Crystal; Symmetry; Case; Theory; Remark; Result; lab value
rhombohedral Ga2CrVO6; R3; calculated at 600 K; r2SCAN+U; -; "size of cubic forces relative to harmonic forces in per cent for classical thermal motion 19; four-phonon scattering as a percentage of all scattering of heat-carrying phonons 11; coherence contribution to lattice thermal conductivity in percent 17"; -
trigonal ordered Hf0.5Ti0.5S0.5Se1.5; P3m1; at p = 1.5 GPa; LDA; -; density of electronic states g(E) within roughly 0.2 eV on either side of the Fermi level 0.200 states/eV per atom; -
monoclinic C2H6N4Se2; P21/c; -; DD-RSH-CAM; -; computed lowest direct bandgap 3.176 eV; -
hexagonal BaPt5; P6/mmm; -; r²SCAN; -; ΔE_f -0.6 eV/atom; -
orthorhombic Ba3CoRu2O9; Cmcm; calculated at 600 K; r2SCAN+U; -; "size of cubic forces relative to harmonic forces in per cent for classical thermal motion 25; four-phonon scattering as a percentage of all scattering of heat-carrying phonons 15; coherence contribution to lattice thermal conductivity in percent 26"; -
trigonal Rb2PtC2; P-3m1; calculated at 600 K; r²SCAN; -; "median speed of the phonons responsible for heat conduction along the hardest heat-flow direction 1.0 km/s; median lifetime of heat-carrying phonons along the direction of lowest thermal conductivity 4.4 ps"; -
Y2CoGa8; P4/mmm; -; r²SCAN; -; "elastic stiffness C11 166 GPa; elastic stiffness C12 44.4 GPa; elastic stiffness C13 47.1 GPa; elastic stiffness C33 163 GPa; elastic stiffness C44 46.8 GPa; elastic stiffness C66 47.8 GPa"; -
trigonal cobalt(II) fluorosulfate; P-3; -; r2SCAN+U+rVV10; -; "EFG tensor eigenvalue V_zz for F 24.6 ×10²¹ V/m²; asymmetry parameter η of the F EFG tensor 0.00"; -
orthorhombic K2MoOS3; Pnma; -; r2SCAN+rVV10; -; "E_above_hull 11 meV/atom; cohesive energy E_c 4.25 eV/atom; density 2.70 g/cm^3"; -
orthorhombic calcium metagermanate perovskite; -; Ca on the Ge site (CaGe), optimal growth conditions for forming the defect; r2SCAN with HSE06 band edges; further charges may be stable; formation energy for E_F in the middle of the band gap 3.88 eV; -
tetragonal Sn3As4(213) surface; I-42m; -; r2SCAN+rVV10; -; surface energy per unit area 0.7 J m⁻²; -
hexagonal CaInSn(0001) surface; P63/mmc; -; PBEsol; -; vacuum work function 2.3 eV; -
Ti2Te3; R-3; -; r²SCAN; -; spin-wave bandwidth 205 meV; -
triclinic AgCuF3; P-1; -; r²SCAN; -; ΔE to next VB (same spin) 0.00 eV; -
Cs3NaMn2I9; P-3m1; -; r2SCAN+U+rVV10; -; "partial DOS of Mn 3d states at E_F per eV and Mn atom 0.16; partial DOS of I 5p states at E_F per eV and I atom 0.43"; -
Cu2MnSnTe4; I-42m; -; r2SCAN+rVV10; -; "F_vib(50 K) 21 meV/atom; F_vib(100 K) 15 meV/atom; F_vib(200 K) -12 meV/atom; F_vib(298 K) -51 meV/atom; F_vib(600 K) -213 meV/atom; F_vib(1000 K) -488 meV/atom"; -
orthorhombic Sr2FeO3; Immm; calculated at 300 K; r2SCAN+U; -; "size of cubic forces relative to harmonic forces in per cent for classical thermal motion 16; four-phonon scattering as a percentage of all scattering of heat-carrying phonons 7; coherence contribution to lattice thermal conductivity in percent 4"; -
tetragonal ordered AgGa0.5Al0.5Se2; I-4; -; r2SCAN+rVV10; -; "Pugh's ductility index (B/G) 4.01; longitudinal sound velocity 3.87 km/s; transverse elastic wave velocity v_t 1.68 km/s; Debye-averaged speed of sound 1.89 km/s; Debye temperature (Θ_D) 194 K; κ_L,min 0.48 W/(m K)"; -
CaNi5; P6/mmm; -; r²SCAN; -; cell volume per atom 13 A^3/atom; -
cubic Rb2Mn2(SO4)3; P213; -; r2SCAN+U; -; "Pugh's ductility index (B/G) 1.72; longitudinal sound velocity 5.03 km/s; transverse elastic wave velocity v_t 2.88 km/s; Debye-averaged speed of sound 3.19 km/s; Debye temperature (Θ_D) 394 K; κ_L,min 1.0 W/(m K)"; -
SrLa2O4; R-3m; (0001) surface; r²SCAN; -; E_vac − E_VBM 4.4 eV; -
monoclinic NaO2Br; C2/c; -; MACE-MPA-0 (machine-learned potential); without LO-TO splitting; highest-frequency Γ mode without LO–TO splitting 678 1/cm; -
trigonal YPdPtIn; P-3m1; -; r²SCAN; -; DOS at E_F 0.55 per eV per atom; -
CO2; R-3m; at 3 GPa; G0W0+BSE; -; "exciton binding energy (lowest direct state) 4.864 eV; lowest optically allowed excitonic transition energy 10.17 eV; refractive index n at 589 nm with electron-hole interaction 1.522"; CO2 (cubic) at ambient pressure: refractive index 1.4 (at 589 nm, solid CO2)